Computed values

[MACE-MPA-0 (machine-learned potential)] Cd4SeTe3 [P-4m2]: volume of the conventional unit cell = 280.5 Å³, number of atoms in the cell = 8, volume per atom = 35.06 Å³
[r²SCAN] CuAu3Ag2In4Sn2 [Pmm2]: unit cell volume (Z = 1) = 268.9 Å³
[r²SCAN+rVV10] zinc aluminum telluride Zn3Al2Te6 [R3]: volume of the unit cell (hexagonal axes) = 982.7 Å³, number of formula units Z = 3
[GGA-PBE] galena (PbS) [Fm-3m]: unit cell volume = 216.9 Å³, number of formula units Z = 4
[r²SCAN] scandium zirconium nitride ScZrN [I-4m2]: cell volume = 194.4 Å³, number of atoms in the cell = 12, volume per atom = 16.20 Å³
[r²SCAN] Ba6PN2 [C2/m]: cell volume V (18 atoms) = 727.6 Å³
[GGA-PBEsol] intermetallic Ti6CuGa2 [P-62m]: volume of the unit cell (Z = 1) = 141.7 Å³
[r²SCAN] MgAl2S4 [Fd-3m]: unit cell volume = 1052 Å³, number of atoms in the cell = 56
[GFN1-xTB (tight binding)] intermetallic GaPt7 [Fm-3m]: conventional cell volume = 528.1 Å³, number of atoms in the cell = 32
[HSEsol] Au7In8Se16I [Pmm2]: volume of the unit cell = 923.2 Å³, number of formula units Z = 1, volume per atom = 28.85 Å³
[r²SCAN] LaInF6 [R-3]: cell volume (hexagonal axes, 24 atoms) = 513.1 Å³
[r²SCAN] Rb2TlLu(PO4)2 [P-3m1]: cell volume (Z = 1) = 223.2 Å³
[r²SCAN] strontium indium oxide Sr3InO [Pm-3m]: volume of the unit cell (5 atoms) = 140.8 Å³, volume per atom = 28.16 Å³
[GGA-PBEsol] BaPdGa [P21/c]: unit cell volume (12 atoms) = 311.8 Å³, volume per atom = 25.99 Å³
[r²SCAN+rVV10] barium gallium nitride BaGaN [C2/m]: unit-cell volume = 277.6 Å³, number of atoms in the cell = 12
[LDA] lead zinc telluride PbZnTe2 [P-6m2]: conventional cell volume = 293.0 Å³, number of atoms in the cell = 8